ordered ScSe$_{0.5}$Te$_{0.5}$ (R-3m, no. 166) | LDA | unit cell volume (hexagonal axes) 256.8 Å³ | number of atoms in the cell 12 | volume per atom 21.40 Å³
Ta$_{2}$Ni$_{3}$Si Laves phase | r2SCAN | volume of the unit cell (Z = 2) 154.0 Å³
BaMgAu$_{2}$Ga (I-4m2, no. 119) | HSE06 | unit cell volume (Z = 2) 243.4 Å³
K$_{2}$Ni$_{3}$S$_{4}$ (Fmmm, no. 69) | r2SCAN+rVV10 | cell volume 727.6 Å³ | number of atoms in the cell 36 | volume per atom 20.21 Å³
PbAs$_{2}$O$_{6}$ (P-31m, no. 162) | PBE | cell volume 119.4 Å³ | number of atoms in the cell 9
ordered MgS$_{0.5}$Se$_{0.5}$ (I-42d, no. 122) | PBEsol | cell volume V (16 atoms) 388.3 Å³ | volume per atom 24.27 Å³
cubic perovskite lead titanate | PBEsol | unit-cell volume (Z = 1) 60.20 Å³
CsC$_{4}$Bi (P-3m1, no. 164) | PBEsol | unit cell volume 258.6 Å³ | number of formula units Z 2
ZrCo$_{6}$Ge$_{3}$Si$_{3}$ (P-6m2, no. 187) | PBEsol | conventional cell volume (13 atoms) 159.5 Å³
LuCo$_{3}$ (R-3m, no. 166) | HSEsol | unit cell volume (hexagonal axes) 514.4 Å³ | number of atoms in the cell 36
SrSn$_{2}$Te$_{3}$ (P-3m1, no. 164) | BLYP | volume of the conventional unit cell (6 atoms) 224.7 Å³ | volume per atom 37.45 Å³
TaW$_{7}$ (P4/mmm, no. 123) | MACE-MPA-0 (machine-learned potential) | unit cell volume (8 atoms) 130.1 Å³
BaNiAuAl$_{2}$ (P4/nmm, no. 129) | PBE | unit cell volume (Z = 2) 212.7 Å³ | volume per atom 21.27 Å³
NiCu2 (Immm) | r2SCAN | unit cell volume (6 atoms) 66.18 Å³
Ti$_{2}$Ag$_{5}$ (I4/mmm, no. 139) | PET-OMat-S (machine-learned potential) | volume of the conventional unit cell 246.8 Å³ | number of formula units Z 2
ReP$_{2}$ (P6$_{3}$/mmc, no. 194) | PET-OMAD-S (machine-learned potential) | unit cell volume (Z = 2) 91.07 Å³